Simulation summary

| Compound | Space group | Theory | Electron Frohlich coupling | Electron polaron binding [meV] | Electron polaron mass [m_e] | Hole Frohlich coupling | Hole polaron binding [meV] | Mean longitudinal polar phonon [meV] |
|---|---|---|---|---|---|---|---|---|
| LaBiO3 | R-3 | r²SCAN | 2.28 | 138 | 1.2 | 4.28 | 265 | 58 |